Simulation summary

GGA-PBE predicts that Zr2NbCo (I-42m) has a unit cell volume of 590.4 Å³, a number of formula units Z of 8 and a volume per atom of 18.45 Å³.
vdW-DF-cx gives monoclinic Ca$_{2}$In$_{2}$I$_{3}$Cl$_{3}$ (#8) a unit cell volume of 662.4 Å³ and a number of formula units Z of 2.
LAK gives Li3BiS3 (R3c) a unit cell volume (hexagonal axes) of 866.3 Å³ and a number of formula units Z of 6.
GGA-PBEsol gives monoclinic BaSrV$_{2}$O$_{7}$ (#5) a unit cell volume (22 atoms) of 375.1 Å³ and a volume per atom of 17.05 Å³.
r2SCAN meta-GGA predicts that tetragonal CdHgZn$_{2}$S$_{4}$ (#82) has a unit cell volume (16 atoms) of 357.5 Å³ and a volume per atom of 22.35 Å³.
rev-vdW-DF2 gives MgSe (P4/nmm) a unit cell volume (4 atoms) of 94.12 Å³.
HSE06 hybrid DFT predicts that cubic Pt$_{6}$AuBi (#225) has a unit cell volume (32 atoms) of 526.9 Å³.
PET-OMat-S (machine-learned potential) gives Ni2MnSb (P4/mmm) a unit cell volume (Z = 1) of 57.53 Å³.